When Cs3TlMn2Br8 (cesium thallium manganese bromide) in P-3m1 is calculated with r²SCAN+U+rVV10, the field gradient Vzz (Tl) is -6.24 ×10²¹ V/m², the field gradient's asymmetry (Tl) is 0.00, the field gradient Vzz (Mn) is -3.38 ×10²¹ V/m², the field gradient's asymmetry (Mn) is 0.00, the quadrupole coupling size (Mn) is 27.0 MHz and the highest NQR line (Mn) is 8.10 MHz.
When Cs2SiS3 in C2/m (-0.75% uniaxial strain along [010]) is calculated with r²SCAN, the lowest optical phonon at the zone centre (negative if imaginary) is 29.53 cm⁻¹, the mean electronic relative permittivity is 3.280 and the long-wavelength refractive index (mean over directions) is 1.811.
When intermetallic Ba2Bi in I4/mmm is calculated with optB88-vdW, the net magnetic moment is 0.00 μB/atom.
When Ga2Ir2Co2MnTi in P-4m2 is calculated with r²SCAN, the unscreened plasma energy of free electrons is 2.59 eV, the least unscreened plasma energy over polarisations is 2.06 eV, the lowest plasmon is 19.33 eV, the sunlight absorbed by an opaque piece is 49 %, the daylight through a 10 nm film is 17 % and the width of hyperbolic range is 0.00 eV.
We ran r²SCAN + SOC on p-type conduction in AgYOTe in P4/nmm and found that its highest power factor over relaxation time (300 K) is 24 ×10¹⁰ W/(m K² s), its highest power factor over relaxation time (600 K) is 58 ×10¹⁰ W/(m K² s) and its highest power factor over relaxation time (900 K) is 85 ×10¹⁰ W/(m K² s).
When intermetallic Rh5IrAl6 in Cmmm is calculated with r²SCAN, the interband ε2 (0.5 eV) is 17, the interband ε2 (0.75 eV) is 23, the interband ε2 (1 eV) is 22, the interband ε2 (1.25 eV) is 21, the interband ε2 (1.5 eV) is 18 and the interband ε2 (2 eV) is 14.
When intermetallic Ca3Pd2Au in Cmmm is calculated with MS-B86bl, the density of states within about 0.2 eV of the Fermi level is 0.298 states/eV per atom.
We ran HSE on the (010) surface plane of Zn3GeF8 in Cm (Zn3GeF8 termination above Zn3GeF8, from the bulk band edges) and found that its surface electron affinity is 2.36 eV.